1. Be2CdS2Se [No. 36]: hybrid DFT (HSE06) V/N 18.2 Å3/atom
2. Er2Pd5Au5 [No. 12]: DFT (r2SCAN) V/N 17.3 Å3/atom